Simulation summary

Compound, Symmetry, Theory, Remark, Magnetic moment [μB/formula unit]
trigonal Cu9Co2Sb (copper cobalt antimonide), P-3m1, DFT-PBEsol, not the ground state, 2.01
monoclinic Mn2O3 (manganese oxide), C2/c, r2SCAN+U, -, 8.0
SrMg28CdZn2O32, I4/mmm, r2SCANh, -, 0.00
tetragonal SmBiMoO5 (samarium bismuth molybdenum oxide), P4/mmm, r2SCAN+rVV10, 4f moments left out, 0.00
rhombohedral Ac2AgUS6 (actinium silver uranium sulfide), R3, r2SCAN+rVV10, -, 0.00
tetragonal CoAu7Si2 (cobalt gold silicide), I4/mmm, LAK, another spin order may be lower, 2.05
orthorhombic CaCo2O4 (calcium cobalt oxide), Pmmn, DFT (r2SCAN), -, 0.00
Mg2TiO3, P-6m2, r2SCANh, -, 0.00